{"formula": "SrCaHf2O6", "sg": "Pmc21", "xc": "r²SCAN+rVV10", "computed VBM–CBM gap [eV]": 4.87}
{"formula": "cubic MgTa3C", "sg": "Pm-3m, cubic", "xc": "DFT-PBEsol", "cell volume per atom [A^3/atom]": 15.9}
{"formula": "ZrRu3B2", "sg": "P6/mmm", "xc": "DFT (r2SCAN)", "total magnetic moment per atom [μB per atom]": 0.00}
{"formula": "La4Bi3Se", "sg": "P2/c", "xc": "r²SCAN+rVV10", "shear modulus G [GPa]": 32.4, "elastic modulus [GPa]": 81.7, "Poisson's coefficient ν": 0.26, "crystal density [g/cm³]": 7.63, "bulk modulus [GPa]": 57.4, "universal elastic anisotropy (A_U)": 1.8}